First-principles data

HSE06+D3 run on rhombohedral Sr2TeCl2 (space group R-3m, #166) finished: calculated direct band gap = 3.901 eV, Hill-averaged shear modulus G_H = 8.71 GPa, Hill Young's modulus E_H = 22.35 GPa, second-order elastic constant C11 = 49.87 GPa, second-order elastic constant C12 = 14.14 GPa, second-order elastic constant C13 = 8.01 GPa
PBEsol+DMFT run on tetragonal CrPd8 (space group I4/mmm, #139) (remark: not the ground state) finished: largest long-lived d-shell local moment in the paramagnetic state = 4.233 μB, max. instantaneous d moment = 4.337 μB
r²SCAN run on tetragonal LiScCo2Pd2Sn2 (space group P4mm, #99) (remark: the magnetic order is undecided) finished: largest atom-resolved magnetic moment = 1.34 μB, magnetic polarization J = 0.20 T, absolute value of the spin polarization at E_F = 11 %, energetic preference for ferromagnetism over the lowest-lying alternative ordering = 2 meV per magnetic atom
r²SCAN run on cubic Pb (space group Im-3m, #229) finished: Pb–Pb nearest-neighbor distance = 3.43 angstrom
r²SCAN+DMFT at 600 K with a fixed double counting, paramagnetic run on monoclinic Cr2Mn3H5 (space group C2/m, #12), double counting: fixed, bands: r2scan, kelvin: 600 finished: gap in the paramagnetic DMFT spectral function = 0.0 eV, largest screened local moment along one axis from paramagnetic DMFT = 1.25 μB, largest DMFT instantaneous local moment m_inst along the spin quantisation axis = 2.36 μB
HSE06 run on tetragonal ScZrSi2Bi2 (space group P4mm, #99) finished: second-order elastic constant C33 = 139.2 GPa, second-order elastic constant C44 = 71.52 GPa, ν_VRH = 0.200, aggregate compressional wave velocity V_P = 4.669 km/s, transverse wave speed c_T in a polycrystalline solid = 2.860 km/s, θ_D from elastic constants = 337.6 K
r²SCAN run on rhombohedral Au6Zn8Sn (space group R-3, #148) finished: elastic constant C11 = 138 GPa, elastic constant C12 = 91.4 GPa, elastic constant C13 = 82.6 GPa, elastic constant C33 = 151 GPa, elastic constant C44 = 22.4 GPa, elastic constant C14 = -0.4 GPa
r²SCAN run on Rb2Zn3O4 (space group C2/c) finished: G = 31.0 GPa, E-modulus = 80.1 GPa, lateral contraction ratio ν = 0.29, ρ_calc = 5.15 g/cm3, B = 63.4 GPa, universal anisotropy = 0.30
HSE06 + spin-orbit coupling run on LuAgSi (space group P-62m) finished: undoped electrical conductivity over relaxation time at 300 K = 45 ×10¹⁸ per Ω m s, undoped electrical conductivity over relaxation time at 600 K = 48 ×10¹⁸ per Ω m s, undoped electrical conductivity over relaxation time at 900 K = 52 ×10¹⁸ per Ω m s
r²SCAN run on BaMnBiF (space group P4/nmm) finished: θ_CW = -1470 K
r²SCAN run on Ca5Ag3 on AlGaAs2(001) finished: interfacial energy γ = -1.37 J m⁻²
r²SCAN run on hexagonal Y2Pd7Al12 (space group P-6, #174) finished: unscreened Drude plasma frequency ħω_p = 3.50 eV, lowest bare plasma energy over all polarisations = 2.11 eV, lowest plasmon energy = 15.99 eV, −ε′/ε″ (633 nm) = 0.11, α_s (opaque sample) = 41 %, visible light transmission (VLT) through a 10 nm film = 26 %